First-principles data

We ran r²SCAN+D3(BJ) on a 2D form of PbZnTe2 (R3m) (3-layer-thick film) and found that its energy of cleavage is 0.27 J/m^2.
We ran r2SCAN on Be2Si2SbAs3 (C2) (remark: doubtful) and found that its CBM effective mass is 0.30 m_e.
When Ta2MnB2 (P4/mbm) is calculated with r2SCAN, the main component Vzz of the EFG tensor at Ta is 6.55 ×10²¹ V/m², the electric field gradient asymmetry η at the tantalum nucleus is 0.50, the Ta quadrupolar coupling magnitude is 502 MHz, the Ta NQR frequency ν_NQR (highest line) is 105 MHz, the main component Vzz of the EFG tensor at Mn is -4.15 ×10²¹ V/m² and the electric field gradient asymmetry η at the manganese nucleus is 0.10.
We ran r2SCAN on Sr2Cu(AsO4)2 (C2/m) and found that its bulk modulus is 63 GPa.
When the Cl interstitial in anatase (titanium dioxide) (at the defect's most favorable μ limit) is calculated with r²SCAN with HSE06 band edges (remark: further charges may be stable), the defect formation energy with EF halfway between the VBM and CBM is 4.82 eV.
We ran r²SCAN+rVV10 on HfSnO4 (P2/c) and found that its volume per atom is 12.0 Å3/atom.
We ran r2SCAN on Mg2TeO5 (C2/c) (at T = 600 K) and found that its phonon thermal conductivity in the a direction inside one 100 nm grain is 3.3 W/m-K, its single-grain lattice thermal conductivity κl (b axis, 100 nm grain) is 3.5 W/m-K and its phonon thermal conductivity in the c direction inside one 100 nm grain is 5.4 W/m-K.
We ran r2SCAN on KCrSe2 (R-3m) and found that its effective density of states for holes at T = 300 K is 7.7e+19 cm⁻³, its VB1–VB2 splitting in the spin channel of the VBM is 0.00 eV and its E_VBM − E_VBM(opposite spin) is 0.12 eV.
When C6H14N4S2 (P-1) is calculated with r²SCAN+rVV10, the elastic constant C11 is 18.6 GPa, the elastic constant C12 is 9.4 GPa, the elastic constant C13 is 9.3 GPa, the elastic constant C22 is 20.0 GPa, the elastic constant C23 is 9.9 GPa and the elastic constant C33 is 24.8 GPa.
We ran r2SCAN on ZrFeSi (Pnma) and found that its D_calc is 6.29 g cm⁻³, its energy relative to the most stable decomposition products is -41 meV per atom, its atomization energy per atom is 5.71 eV atom⁻¹ and its density of states at the Fermi level is 0.25 per eV per atom.
We ran r2SCAN on Ti2Au (I4/mcm) and found that its volume per atom is 17.6 Å3/atom.
We ran r²SCAN+U on CoScO3 (Pnma) and found that its main component Vzz of the EFG tensor at Co is -1.25 ×10²¹ V/m², its electric field gradient asymmetry η at the cobalt nucleus is 0.89, its Co quadrupolar coupling magnitude is 12.6 MHz, its Co NQR frequency ν_NQR (highest line) is 2.48 MHz, its main component Vzz of the EFG tensor at Sc is -4.36 ×10²¹ V/m² and its electric field gradient asymmetry η at the scandium nucleus is 0.60.
We ran rVV10 on carbon diselenide (P4_2/mnm) (initialized in the P41212 phase) and found that its volume per atom is 29.4 Å3/atom.
When BaGaF5 (P212121) is calculated with r2SCAN, the main component Vzz of the EFG tensor at Ba is -3.25 ×10²¹ V/m², the electric field gradient asymmetry η at the barium nucleus is 0.75, the Ba quadrupolar coupling magnitude is 18.5 MHz, the Ba NQR frequency ν_NQR (highest line) is 10.1 MHz, the main component Vzz of the EFG tensor at Ga is -4.37 ×10²¹ V/m² and the electric field gradient asymmetry η at the gallium nucleus is 0.21.
When V5Si3N (P6_3/mcm) is calculated with r2SCAN, the Drude plasma energy ħΩ_p is 2.82 eV, the √⟨v_F²⟩ is 2.35 ×10⁵ m/s, the interconnect figure of merit ρλ is 15.6 ×10⁻¹⁶ Ω m², the minimum plasma frequency is 2.70 eV, the ωp,max is 3.04 eV and the ρλ product along the best axis is 13.3 ×10⁻¹⁶ Ω m².
When O-site C next to O-site S in quartz (silica) (P3_221) is calculated with r2SCAN (remark: C_O–S_O(+3) may not be converged; the host may rearrange around C_O–S_O(+2)), the charge-state transition level (+2/+3) referenced to the VBM is -0.60 eV.
We ran r²SCAN+rVV10 on CuCr2Te4 (Fd-3m) and found that its Cu phonon band center is 145 cm⁻¹, its Cr phonon band center is 203 cm⁻¹ and its Te phonon band center is 115 cm⁻¹.
When Sr7Tl3N2 (Cmmm) is calculated with Meep, on r²SCAN, the photomask dense-line image contrast is 95.8 % and the mask-induced best-focus difference between two pitches is 13.8 nm.
We ran r2SCAN on V3MnGa2C2 (P3m1) (remark: metallic, and in good metals electrons carry most of the heat) and found that its Pugh ratio (K/G) is 1.45, its longitudinal wave velocity is 7.12 km s⁻¹, its S-wave velocity VS is 4.27 km s⁻¹, its vm is 4.72 km s⁻¹, its Debye temperature θD is 618 K and its κph,min is 1.7 W/m-K.
When an O vacancy defect in zircon-type hafnium silicate is calculated with r²SCAN with HSE06 band edges (remark: further charges may be stable), the free-to-bound emission linewidth at 300 K (electron capture in charge state +1) is 0.79 eV.
When FeSi4P4 (P1) is calculated with r2SCAN (remark: signs depend on the cell's orientation), the Pockels coefficient r63 is 0.14 pm/V, the Pockels coefficient r52 is 0.12 pm/V, the Pockels coefficient r21 is 0.11 pm/V, the Pockels coefficient r43 is 0.10 pm/V, the Pockels coefficient r62 is -0.02 pm/V and the Pockels coefficient r53 is -0.01 pm/V.
We ran r²SCAN+rVV10 on C10H4Cl2N4S4 (P2_1/c) and found that its distance between the nearest carbon and hydrogen atoms is 1.08 Å, its distance between the nearest carbon and nitrogen atoms is 1.28 Å, its distance between the nearest nitrogen and sulfur atoms is 1.64 Å, its distance between the nearest carbon and chlorine atoms is 1.71 Å and its distance between the nearest carbon and sulfur atoms is 1.79 Å.
When Rb3IF8 (P6_3mc) is calculated with r2SCAN, the per-atom electron population of the occupied Rb(4p) states is 6.0, the occupied Rb 4p band centre relative to the VBM is -8.06 eV, the per-atom electron population of the occupied I(5p) states is 1.8, the occupied I 5p band centre relative to the VBM is -6.87 eV, the per-atom electron population of the occupied F(2p) states is 5.6 and the occupied F 2p band centre relative to the VBM is -3.07 eV.
When lanthanum scandium gallium garnet (Ia-3d) (temperature: 300) is calculated with Boltzmann equation in PBEsol, the average phonon linewidth-to-frequency ratio at 300 K from the Boltzmann transport equation with PBEsol is 1.65 %.